Calculated properties

Task: estimate the r2SCAN+rVV10 result for Rh1 Sn1 (Pm-3m, cubic).
Answer: magnetic moment per formula unit 0.00 μB

Task: estimate the PBE+D3(BJ) result for TiPS3 (R-3) (remark: doubtful).
Answer: magnetic moment per formula unit 0.41 μB